Simulation summary

Task: estimate the LDA result for rutile TiO2 (space group P42/mnm).
Answer: conventional cell volume (Z = 2) 60.22 Å³